{"formula": "tetragonal AgGa2AsTe2", "sg": "I-4m2", "xc": "r2SCAN+rVV10", "incompressibility [GPa]": 56}
{"formula": "orthorhombic ZnFeSnO4", "sg": "Imma", "case": "(101) surface, terminated by a half-occupied layer of Fe over Zn", "xc": "r2SCAN", "WF [eV]": 3.42}
{"formula": "orthorhombic Y3RhIr2Ga2Sn", "sg": "Amm2", "xc": "r2SCAN", "Sn 5p PDOS at E_F (states/eV/Sn atom)": 0.55}
{"formula": "orthorhombic ScSn", "sg": "Pnma", "xc": "r2SCAN", "ΔE_f [eV per atom]": -0.63}
{"formula": "orthorhombic ordered Fe3Ga0.5Al0.5", "sg": "Cmmm", "xc": "r2SCAN", "Fe 3d electron count per atom (filled states)": 6.8, "occupied Fe 3d band center relative to the Fermi level [eV]": -2.63, "Ga 4s electron count per atom (filled states)": 1.3, "occupied Ga 4s band center relative to the Fermi level [eV]": -7.56, "Ga 4p electron count per atom (filled states)": 2.7, "occupied Ga 4p band center relative to the Fermi level [eV]": -4.03}
{"formula": "rhombohedral Ca3NiTiO6", "sg": "R-3c", "xc": "r2SCAN+U", "hole effective mass m_h* in the (001) plane [m_0]": 8.0, "m*_h,∥c [m_0]": 5.8}
{"formula": "monoclinic ZrVO4", "sg": "P2/c", "case": "(010) surface, terminated by 2 O over Zr, from the bulk band edges", "xc": "r2SCAN+U", "surface EA [eV]": 5.05}
{"formula": "monoclinic Ta2NbSe4", "sg": "C2/m", "xc": "r2SCAN", "ΔE_f [eV per atom]": -0.86}
{"formula": "tetragonal PbTi13N13", "sg": "P4/nmm", "xc": "r2SCAN", "mean atomic volume [Å^3/atom]": 10.7}
{"formula": "cubic Sc4C3", "sg": "I-43d", "xc": "r2SCAN", "largest longitudinal component of the piezoelectric stress tensor in any direction [C/m2]": 1.51, "highest longitudinal piezoelectric charge constant d [pC/N]": 11.5, "maximum shear piezoelectric charge constant [pC/N]": 19.9, "magnitude of the hydrostatic piezoelectric coefficient d_h [pC/N]": 0.0, "effective g_33 along the optimum direction [mV m/N]": 23.7, "(k_t²)_max [%]": 2.3}
{"formula": "MgGaF5", "sg": "C2221", "case": "(001) surface", "xc": "r2SCAN", "E_surf [J/m^2]": 0.80}
{"formula": "rhombohedral Co5RhO8", "sg": "R-3m", "xc": "r2SCAN+U", "mean force-constant self-term for Co [N/m]": 367, "mean force-constant self-term for Rh [N/m]": 581, "mean force-constant self-term for O [N/m]": 271}
{"formula": "orthorhombic In2AlAs2N", "sg": "Imm2", "xc": "BEEF-vdW", "calculated energy band gap [eV]": 0.00}
{"formula": "BaSbO(BO3)", "sg": "Pnma", "case": "N on O's site, site 8d at 0.21 0.51 0.39", "xc": "DD-RSH-CAM", "transition level ε(+/0) measured from the VBM [eV]": 1.90, "transition level ε(+/0) measured down from the CBM [eV]": 4.19, "transition level ε(0/−) measured from the VBM [eV]": 2.33, "transition level ε(0/−) measured down from the CBM [eV]": 3.76}
{"formula": "AlSiO3(OH)", "sg": "P21/c", "xc": "r2SCAN shifted to the HSE06 gap", "direct absorption edge (α = 1 μm⁻¹) [eV]": 8.31, "calculated E_onset − E_g [eV]": 0.30, "direct absorption edge (α = 10 μm⁻¹) [eV]": 9.34, "direct optical absorption coefficient α at λ = 589 nm [per μm]": 0.00, "maximum theoretical PV efficiency for a 0.5-micrometer-thick absorber (direct absorption only) [%]": 0.0}
{"formula": "C14H14Cl2CoN4", "sg": "P21", "xc": "r2SCAN+rVV10", "mean atomic volume [Å^3/atom]": 10.3}
{"formula": "monoclinic Bi2ScS4Br", "sg": "C2/m", "xc": "r2SCAN+rVV10", "closest Sc–S contact distance [Å]": 2.58, "closest Bi–S contact distance [Å]": 2.66, "closest Bi–Br contact distance [Å]": 3.22}
{"formula": "rhombohedral Ba2LaRuO6", "sg": "R-3", "xc": "r2SCAN", "Ba 5p electron count per atom (filled states)": 5.9, "occupied Ba 5p band centre relative to the VBM [eV]": -11.53, "La 5d electron count per atom (filled states)": 1.4, "occupied La 5d band centre relative to the VBM [eV]": -3.02, "La 4f electron count per atom (filled states)": 0.3, "occupied La 4f band centre relative to the VBM [eV]": -1.96}
{"formula": "MgYZn2In", "sg": "I-4m2", "xc": "HSE06", "lowest zone-center optical phonon frequency (negative if imaginary) [cm⁻¹]": 92.73}
{"formula": "tetragonal Sr2TaO4", "sg": "I4/mmm", "xc": "r2SCAN", "ΔE_f [eV per atom]": -3.06}
{"formula": "AlAs/AlAsP (P fraction 0.1875) heterojunction, (001) orientation, at the in-plane lattice constant of GaAs0.9375Sb0.0625", "xc": "HSE06+SOC", "conduction band offset E_c(AlAs0.8125P0.1875) − E_c(AlAs) [eV]": -0.112, "valence band offset E_v(AlAs) − E_v(AlAs0.8125P0.1875) [eV]": 0.058, "calculated bandgap of AlAs [eV]": 1.971, "calculated bandgap of AlAs0.8125P0.1875 [eV]": 1.917}
{"formula": "cubic Ca6Mg2Ir", "sg": "Fm-3m", "xc": "r2SCAN", "avg. Bader charge (Ca) [e]": 1.11, "avg. Bader charge (Mg) [e]": -1.56, "avg. Bader charge (Ir) [e]": -2.82}
{"formula": "EuPb2Bi", "sg": "P4/mmm", "xc": "r2SCAN+rVV10", "ε″ (interband, 3 eV)": 9.0, "ε″ (interband, 5 eV)": 5.5}
{"formula": "orthorhombic Au2GaSn2", "sg": "Cmc21", "case": "-2.4% uniaxial strain along [010]", "xc": "r2SCAN", "unit-cell edge length a [Å]": 4.324, "cell length b [Å]": 12.71, "unit cell dimension c [Å]": 8.720, "ρ [g/cc]": 9.717, "average distance from each atom to its closest neighbor [Å]": 2.684, "minimum first-shell distance around Ga [Å]": 2.632}